First-principles data

crystal, method, remark, result
C2/c Bi2Ti4O11(201) on F-43m GaSb(110), r2SCAN+rVV10, -, work of separation per unit area 0.54 J m⁻²; shortest film–substrate distance 1.86 Å
TiO (001) on top of Cu (100), r2SCAN+rVV10, -, work of separation per unit area 2.28 J m⁻²; shortest film–substrate distance 2.07 Å; ΔΦ (TiO relative to Cu) -1.74 eV
P21/m PbTi3O7(100) on Immm Rb2PtS2(001), r2SCAN+rVV10, -, work of separation per unit area 0.996 J m⁻²; shortest film–substrate distance 2.65 Å; interface dipole potential step ΔV 1.35 eV
R-3m Sb2Te3(0001) on Fm-3m Xe(111), r2SCAN+rVV10, -, work of separation per unit area 0.17 J m⁻²; shortest film–substrate distance 4.38 Å; interface dipole potential step ΔV 0.13 eV
Nb4AlC3 (0001) on top of rhombohedral LaAlO3 (0001), r2SCAN+rVV10, this method failed a lab check: work of separation, work of separation per unit area 1.91 J m⁻²
F-43m HfPdSn(110) on P42/mnm FeGa3(101), r2SCAN+rVV10, -, work of separation per unit area 2.99 J m⁻²; shortest film–substrate distance 2.37 Å
tetragonal GeO2 (110) on top of Ag3AsSe3 (11-20), r2SCAN+rVV10, -, work of separation per unit area 0.50 J m⁻²; shortest film–substrate distance 2.34 Å; interface dipole potential step ΔV 0.83 eV
KErS2 (10-14) on top of AgIn5Se8 (001), r2SCAN+rVV10, -, work of separation per unit area 0.51 J m⁻²; shortest film–substrate distance 2.46 Å; interface dipole potential step ΔV -0.51 eV
Na (110)/Sn-ended Ti2SnC (0001), r2SCAN+rVV10, -, interface separation energy 1.39 J m⁻²; work of adhesion Wad (at most 2γ_metal) 0.526 J m⁻²; equilibrium contact angle 0 deg; interfacial spacing d 2.61 Å
CoSn2 (110) on top of P (010), r2SCAN+rVV10, this method failed a lab check: work of separation, work of separation per unit area 0.62 J m⁻²
"AlN (11-20) on top of BeSe (100), lattice match 2", r2SCAN+rVV10, -, work of separation per unit area 2.09 J m⁻²; shortest film–substrate distance 1.61 Å; interface dipole potential step ΔV -0.169 eV
Nb3Si (100) on top of Li3Sb (100), r2SCAN+rVV10, this method failed a lab check: work of separation, work of separation per unit area 1.95 J m⁻²
TaC (100) on top of K3Bi (0001), r2SCAN+rVV10, this method failed a lab check: work of separation, work of separation per unit area 0.477 J m⁻²
BaAg5 (0001) on top of YPt3 (111), r2SCAN+rVV10, -, work of separation per unit area 2.60 J m⁻²; shortest film–substrate distance 2.72 Å; ΔΦ (BaAg5 relative to YPt3) -0.19 eV
C2/m As2Te3(201) on P42/nmc HfO2(001), r2SCAN+rVV10, -, work of separation per unit area 0.291 J m⁻²; shortest film–substrate distance 2.84 Å; interface dipole potential step ΔV -0.469 eV
Cd (0001)/N-ended tungsten carbide-structured TaN (0001), r2SCAN+rVV10, -, interface separation energy 1.48 J m⁻²; work of adhesion Wad (at most 2γ_metal) 0.919 J m⁻²; equilibrium contact angle 0 deg; interfacial spacing d 2.11 Å
Ta (100) on top of Hf2Si (001), r2SCAN+rVV10, -, work of separation per unit area 4.84 J m⁻²; shortest film–substrate distance 2.61 Å; ΔΦ (Ta relative to Hf2Si) -0.84 eV
Cd (0001)/Ti-ended TiB2 (0001), r2SCAN+rVV10, -, interface separation energy 3.04 J m⁻²; work of adhesion Wad (at most 2γ_metal) 0.92 J m⁻²; equilibrium contact angle 0 deg; interfacial spacing d 2.40 Å
NbSe2 (0001) on top of ZnP2 (001), r2SCAN+rVV10, this method failed a lab check: work of separation, work of separation per unit area 0.465 J m⁻²
Na3P (0001) on top of PbSe (111), r2SCAN+rVV10, -, work of separation per unit area 0.999 J m⁻²; shortest film–substrate distance 2.69 Å; interface dipole potential step ΔV -1.06 eV
Sb2Te3 (0001) on top of rhombohedral MoS2 (0001), r2SCAN+rVV10, -, work of separation per unit area 0.28 J m⁻²; shortest film–substrate distance 3.55 Å; interface dipole potential step ΔV -0.18 eV
Cu2ZnGeS4 (001) on top of AlGaN2 (100) [wurtzite (11-20)], r2SCAN+rVV10, -, work of separation per unit area 1.37 J m⁻²; shortest film–substrate distance 1.93 Å; interface dipole potential step ΔV -0.55 eV
Pt(001) on MgTiO3(0001) (ilmenite structure), r2SCAN+rVV10, this method failed a lab check: a work of adhesion's change between two substrates, interface separation energy 1.05 J m⁻²; work of adhesion Wad (at most 2γ_metal) 1.05 J m⁻²; equilibrium contact angle 126 deg
NbC (100) on top of MgF2 (100), r2SCAN+rVV10, this method failed a lab check: work of separation, work of separation per unit area 0.41 J m⁻²
Mg2Ge (110) on top of BP (110), r2SCAN+rVV10, -, work of separation per unit area 1.57 J m⁻²; shortest film–substrate distance 2.23 Å; interface dipole potential step ΔV -1.23 eV
P63/mmc Lu(10-10) on Pmn21 Ag3PS4(110), r2SCAN+rVV10, this method failed a lab check: work of separation, work of separation per unit area 2.89 J m⁻²
Nb2AlC (0001) on top of Sr3P4 (100), r2SCAN+rVV10, this method failed a lab check: work of separation, work of separation per unit area 2.69 J m⁻²
BaCu2Se2 (101) on top of hexagonal CdSe (10-10), r2SCAN+rVV10, -, work of separation per unit area 0.895 J m⁻²; shortest film–substrate distance 2.47 Å; interface dipole potential step ΔV -0.0856 eV
Ti2GaN (10-11) on top of ScSb (100), r2SCAN+rVV10, -, work of separation per unit area 1.65 J m⁻²; shortest film–substrate distance 2.61 Å; ΔΦ (Ti2GaN relative to ScSb) -0.33 eV
tetragonal GeO2 (100) on top of PbClF (001), r2SCAN+rVV10, -, work of separation per unit area 0.23 J m⁻²; shortest film–substrate distance 3.11 Å; interface dipole potential step ΔV 0.06 eV
P-421m BaSe3(001) on C2221 Y3TaO7(010), r2SCAN+rVV10, -, work of separation per unit area 0.836 J m⁻²; shortest film–substrate distance 2.40 Å; interface dipole potential step ΔV -0.0583 eV
P4/nmm LaCuOSe(102) on P21/c La2SiO5(10-1), r2SCAN+rVV10, -, work of separation per unit area 0.97 J m⁻²; shortest film–substrate distance 2.16 Å; interface dipole potential step ΔV 0.17 eV